Simulation summary

Y12Hf15N28 [R-3m]
functional: r2SCAN
total spin moment per formula unit: 0.00 μB

Ca2V(HPO4)2(PO4)·H2O [C2/c, No. 15]
functional: r2SCAN+U
magnetic moment: 2.00 μB/formula unit